Simulation summary

- FeCl2 in R-3m: LDA volume of the conventional unit cell (hexagonal axes, Z = 3) 164.0 Å³, volume per atom 18.23 Å³